Computed values

At the r2SCAN meta-GGA level, monoclinic Ca8ZnGa2 (space group C2/m) shows a ratio of absorption cross-section to particle volume for a small sphere suspended in water at wavelengths of 400 to 700 nm of 30 μm²/μm³ and a ratio of absorption cross-section to particle volume for a small sphere suspended in water at wavelengths of 700 to 1350 nm of 6.3 μm²/μm³.
At the r2SCAN meta-GGA level, rhombohedral La2Rh3Sn (space group R-3m) shows a ratio of absorption cross-section to particle volume for a small sphere suspended in water at wavelengths of 400 to 700 nm of 14 μm²/μm³ and a ratio of absorption cross-section to particle volume for a small sphere suspended in water at wavelengths of 700 to 1350 nm of 4.8 μm²/μm³.
According to r2SCAN meta-GGA, Ti5NbSn2 (space group P-4m2) has a ratio of absorption cross-section to particle volume for a small sphere suspended in water at wavelengths of 400 to 700 nm of 15 μm²/μm³ and a ratio of absorption cross-section to particle volume for a small sphere suspended in water at wavelengths of 700 to 1350 nm of 4.7 μm²/μm³.
At the r2SCAN meta-GGA level, orthorhombic MoNiIr (space group Imm2) shows a ratio of absorption cross-section to particle volume for a small sphere suspended in water at wavelengths of 400 to 700 nm of 7.8 μm²/μm³ and a ratio of absorption cross-section to particle volume for a small sphere suspended in water at wavelengths of 700 to 1350 nm of 2.8 μm²/μm³.
According to r2SCAN meta-GGA, orthorhombic Mg2AgZn3 (space group Fmmm) has a ratio of absorption cross-section to particle volume for a small sphere suspended in water at wavelengths of 400 to 700 nm of 8.1 μm²/μm³ and a ratio of absorption cross-section to particle volume for a small sphere suspended in water at wavelengths of 700 to 1350 nm of 3.1 μm²/μm³.
At the r2SCAN meta-GGA level, cubic Fe6Zn2B (space group Fm-3m) shows a ratio of absorption cross-section to particle volume for a small sphere suspended in water at wavelengths of 400 to 700 nm of 17 μm²/μm³ and a ratio of absorption cross-section to particle volume for a small sphere suspended in water at wavelengths of 700 to 1350 nm of 4.8 μm²/μm³.
At the r2SCAN meta-GGA level, ZrCu2Zn (space group Fm-3m) shows a ratio of absorption cross-section to particle volume for a small sphere suspended in water at wavelengths of 400 to 700 nm of 17 μm²/μm³ and a ratio of absorption cross-section to particle volume for a small sphere suspended in water at wavelengths of 700 to 1350 nm of 6.5 μm²/μm³.
At the r2SCAN meta-GGA level, CaPt4Sn2 (space group P42/mnm) shows a ratio of absorption cross-section to particle volume for a small sphere suspended in water at wavelengths of 400 to 700 nm of 18 μm²/μm³ and a ratio of absorption cross-section to particle volume for a small sphere suspended in water at wavelengths of 700 to 1350 nm of 5.2 μm²/μm³.
At the r2SCAN+rVV10 level, monoclinic Ag2SbAsTe4 (space group P2/m) shows a ratio of absorption cross-section to particle volume for a small sphere suspended in water at wavelengths of 400 to 700 nm of 5.7 μm²/μm³ and a ratio of absorption cross-section to particle volume for a small sphere suspended in water at wavelengths of 700 to 1350 nm of 1.5 μm²/μm³.
According to r2SCAN meta-GGA, orthorhombic Y3Ni4Si4 (space group Immm) has a ratio of absorption cross-section to particle volume for a small sphere suspended in water at wavelengths of 400 to 700 nm of 14 μm²/μm³ and a ratio of absorption cross-section to particle volume for a small sphere suspended in water at wavelengths of 700 to 1350 nm of 5.4 μm²/μm³.
At the r2SCAN meta-GGA level, monoclinic RhAu2Ga8 (space group C2/m) shows a ratio of absorption cross-section to particle volume for a small sphere suspended in water at wavelengths of 400 to 700 nm of 12 μm²/μm³ and a ratio of absorption cross-section to particle volume for a small sphere suspended in water at wavelengths of 700 to 1350 nm of 2.8 μm²/μm³.
At the r2SCAN meta-GGA level, inverse perovskite Nd3InN shows a ratio of absorption cross-section to particle volume for a small sphere suspended in water at wavelengths of 400 to 700 nm of 17 μm²/μm³ and a ratio of absorption cross-section to particle volume for a small sphere suspended in water at wavelengths of 700 to 1350 nm of 3.1 μm²/μm³.
At the r2SCAN meta-GGA level, tetragonal Ti2TaAg (space group P4/mmm) shows a ratio of absorption cross-section to particle volume for a small sphere suspended in water at wavelengths of 400 to 700 nm of 16 μm²/μm³ and a ratio of absorption cross-section to particle volume for a small sphere suspended in water at wavelengths of 700 to 1350 nm of 3.8 μm²/μm³.
At the r2SCAN meta-GGA level, tetragonal La4Cu2N (space group I4/mmm) shows a ratio of absorption cross-section to particle volume for a small sphere suspended in water at wavelengths of 400 to 700 nm of 23 μm²/μm³ and a ratio of absorption cross-section to particle volume for a small sphere suspended in water at wavelengths of 700 to 1350 nm of 7.9 μm²/μm³.
According to r2SCAN+rVV10, Pb6Se5 (space group C2/m) has a ratio of absorption cross-section to particle volume for a small sphere suspended in water at wavelengths of 400 to 700 nm of 7.9 μm²/μm³ and a ratio of absorption cross-section to particle volume for a small sphere suspended in water at wavelengths of 700 to 1350 nm of 5.1 μm²/μm³.
According to r2SCAN meta-GGA, orthorhombic RuIrO4 (space group Cmmm) has a ratio of absorption cross-section to particle volume for a small sphere suspended in water at wavelengths of 400 to 700 nm of 19 μm²/μm³ and a ratio of absorption cross-section to particle volume for a small sphere suspended in water at wavelengths of 700 to 1350 nm of 13 μm²/μm³.
According to r2SCAN meta-GGA, Mg5Ir2Cu (space group Pbam) has a ratio of absorption cross-section to particle volume for a small sphere suspended in water at wavelengths of 400 to 700 nm of 20 μm²/μm³ and a ratio of absorption cross-section to particle volume for a small sphere suspended in water at wavelengths of 700 to 1350 nm of 4.2 μm²/μm³.
According to r2SCAN meta-GGA, orthorhombic ZrFeAl (space group Imma) has a ratio of absorption cross-section to particle volume for a small sphere suspended in water at wavelengths of 400 to 700 nm of 16 μm²/μm³ and a ratio of absorption cross-section to particle volume for a small sphere suspended in water at wavelengths of 700 to 1350 nm of 5.1 μm²/μm³.
According to r2SCAN meta-GGA, tetragonal HfRh5As (space group P4/mmm) has a ratio of absorption cross-section to particle volume for a small sphere suspended in water at wavelengths of 400 to 700 nm of 11 μm²/μm³ and a ratio of absorption cross-section to particle volume for a small sphere suspended in water at wavelengths of 700 to 1350 nm of 5.2 μm²/μm³.
At the r2SCAN meta-GGA level, tetragonal Sc5MgAg4 (space group P4/mmm) shows a ratio of absorption cross-section to particle volume for a small sphere suspended in water at wavelengths of 400 to 700 nm of 28 μm²/μm³ and a ratio of absorption cross-section to particle volume for a small sphere suspended in water at wavelengths of 700 to 1350 nm of 9.5 μm²/μm³.
According to r2SCAN meta-GGA, rhombohedral AuSn2S (space group R-3m) has a ratio of absorption cross-section to particle volume for a small sphere suspended in water at wavelengths of 400 to 700 nm of 11 μm²/μm³ and a ratio of absorption cross-section to particle volume for a small sphere suspended in water at wavelengths of 700 to 1350 nm of 3.9 μm²/μm³.
At the r2SCAN meta-GGA level, Mg14AgAl (space group P4/mmm) shows a ratio of absorption cross-section to particle volume for a small sphere suspended in water at wavelengths of 400 to 700 nm of 5.1 μm²/μm³ and a ratio of absorption cross-section to particle volume for a small sphere suspended in water at wavelengths of 700 to 1350 nm of 1.2 μm²/μm³.
According to r2SCAN meta-GGA, tetragonal Ca2Cu7Zn (space group P-4m2) has a ratio of absorption cross-section to particle volume for a small sphere suspended in water at wavelengths of 400 to 700 nm of 28 μm²/μm³ and a ratio of absorption cross-section to particle volume for a small sphere suspended in water at wavelengths of 700 to 1350 nm of 2.6 μm²/μm³.
According to r2SCAN meta-GGA, orthorhombic SrAg5Se4 (space group Immm) has a ratio of absorption cross-section to particle volume for a small sphere suspended in water at wavelengths of 400 to 700 nm of 7.2 μm²/μm³ and a ratio of absorption cross-section to particle volume for a small sphere suspended in water at wavelengths of 700 to 1350 nm of 11 μm²/μm³.
According to r2SCAN meta-GGA, tetragonal Pd6AuSn (space group P4/mmm) has a ratio of absorption cross-section to particle volume for a small sphere suspended in water at wavelengths of 400 to 700 nm of 19 μm²/μm³ and a ratio of absorption cross-section to particle volume for a small sphere suspended in water at wavelengths of 700 to 1350 nm of 4.9 μm²/μm³.
At the r2SCAN+rVV10 level, tetragonal BaCaIr2Si2 (space group P4mm) shows a ratio of absorption cross-section to particle volume for a small sphere suspended in water at wavelengths of 400 to 700 nm of 21 μm²/μm³ and a ratio of absorption cross-section to particle volume for a small sphere suspended in water at wavelengths of 700 to 1350 nm of 6.7 μm²/μm³.
According to r2SCAN meta-GGA, tetragonal Ti3MoC4 (space group I4/mmm) has a ratio of absorption cross-section to particle volume for a small sphere suspended in water at wavelengths of 400 to 700 nm of 9.7 μm²/μm³ and a ratio of absorption cross-section to particle volume for a small sphere suspended in water at wavelengths of 700 to 1350 nm of 8.4 μm²/μm³.
According to r2SCAN meta-GGA, Ti4FeRh5 (space group P4/mmm) has a ratio of absorption cross-section to particle volume for a small sphere suspended in water at wavelengths of 400 to 700 nm of 9.3 μm²/μm³ and a ratio of absorption cross-section to particle volume for a small sphere suspended in water at wavelengths of 700 to 1350 nm of 6.1 μm²/μm³.
At the r2SCAN meta-GGA level, tetragonal Mg9In2Ga (space group P4/mmm) shows a ratio of absorption cross-section to particle volume for a small sphere suspended in water at wavelengths of 400 to 700 nm of 7.6 μm²/μm³ and a ratio of absorption cross-section to particle volume for a small sphere suspended in water at wavelengths of 700 to 1350 nm of 1.8 μm²/μm³.
At the r2SCAN meta-GGA level, orthorhombic LaYNi2Al4 (space group Amm2) shows a ratio of absorption cross-section to particle volume for a small sphere suspended in water at wavelengths of 400 to 700 nm of 17 μm²/μm³ and a ratio of absorption cross-section to particle volume for a small sphere suspended in water at wavelengths of 700 to 1350 nm of 5.0 μm²/μm³.
According to r2SCAN meta-GGA, hexagonal SmNiIn (space group P-62m) has a ratio of absorption cross-section to particle volume for a small sphere suspended in water at wavelengths of 400 to 700 nm of 15 μm²/μm³ and a ratio of absorption cross-section to particle volume for a small sphere suspended in water at wavelengths of 700 to 1350 nm of 6.0 μm²/μm³.
According to r2SCAN meta-GGA, tetragonal Zr2Ir2In (space group P4/mbm) has a ratio of absorption cross-section to particle volume for a small sphere suspended in water at wavelengths of 400 to 700 nm of 13 μm²/μm³ and a ratio of absorption cross-section to particle volume for a small sphere suspended in water at wavelengths of 700 to 1350 nm of 5.1 μm²/μm³.